Computed values

compound; symmetry; theory; result
lanthanum nickel silver arsenide (La2Ni4AgAs3); No. 115; r²SCAN; "mean Bader basin volume (La) 20.5 Å³; mean Bader basin volume (Ni) 13.6 Å³; mean Bader basin volume (Ag) 17.8 Å³; mean Bader basin volume (As) 19.9 Å³"
Mn2RhZn; F-43m; r²SCAN; "mean Bader basin volume (Mn) 12.0 Å³; mean Bader basin volume (Rh) 18.9 Å³; mean Bader basin volume (Zn) 12.6 Å³"
calcium hafnium sulfide (CaHf4S8); No. 166; r²SCAN; "mean Bader basin volume (Ca) 13.5 Å³; mean Bader basin volume (Hf) 12.5 Å³; mean Bader basin volume (S) 29.4 Å³"
Zr4ZnSi; P4/mcc; r²SCAN; "mean Bader basin volume (Zr) 19.0 Å³; mean Bader basin volume (Zn) 20.7 Å³; mean Bader basin volume (Si) 21.8 Å³"
BaSrGe2; Pmc21; r²SCAN; "mean Bader basin volume (Ba) 30.3 Å³; mean Bader basin volume (Sr) 22.7 Å³; mean Bader basin volume (Ge) 35.0 Å³"
Sc2AsS; P63/mmc; r²SCAN; "mean Bader basin volume (Sc) 11.0 Å³; mean Bader basin volume (As) 28.9 Å³; mean Bader basin volume (S) 26.8 Å³"
YCaAsS; No. 160; r²SCAN; "mean Bader basin volume (Ca) 13.8 Å³; mean Bader basin volume (Y) 15.3 Å³; mean Bader basin volume (As) 35.8 Å³; mean Bader basin volume (S) 32.2 Å³"
TcRu3 intermetallic; No. 194; r²SCAN; "mean Bader basin volume (Tc) 13.1 Å³; mean Bader basin volume (Ru) 13.8 Å³"
SrZrTiIr2 intermetallic; No. 119; r²SCAN; "mean Bader basin volume (Sr) 18.4 Å³; mean Bader basin volume (Zr) 15.2 Å³; mean Bader basin volume (Ti) 11.9 Å³; mean Bader basin volume (Ir) 31.4 Å³"
titanium iridium sulfide (Ti3IrS6); No. 148; r²SCAN; "mean Bader basin volume (Ti) 9.0 Å³; mean Bader basin volume (Ir) 15.6 Å³; mean Bader basin volume (S) 21.4 Å³"
silver zinc tin chloride (Ag2ZnSnCl6); No. 146; r²SCAN; "mean Bader basin volume (Ag) 20.4 Å³; mean Bader basin volume (Zn) 10.6 Å³; mean Bader basin volume (Sn) 22.2 Å³; mean Bader basin volume (Cl) 27.9 Å³"
rubidium cobalt fluoride (RbCoF4); No. 2; r2SCAN+U; "mean Bader basin volume (Rb) 26.0 Å³; mean Bader basin volume (Co) 7.3 Å³; mean Bader basin volume (F) 15.1 Å³"